- ZnAuF6 (No. 14): r2SCAN distance to the convex hull 55 meV atom⁻¹, crystal binding energy relative to isolated atoms 2.87 eV/atom, mass per unit volume 5.82 g/cm³, E_form (SOC) -1.628 eV/atom
- La2O2(O2) (C2/m), electrons: HSE06+SOC Seebeck coefficient S at T = 600 K and doping concentration 1e+18 cm⁻³ -654 μV K⁻¹, Seebeck coefficient S at T = 600 K and doping concentration 1e+19 cm⁻³ -456 μV K⁻¹, Seebeck coefficient S at T = 600 K and doping concentration 1e+20 cm⁻³ -264 μV K⁻¹, Seebeck coefficient S at T = 600 K and doping concentration 1e+21 cm⁻³ -119 μV K⁻¹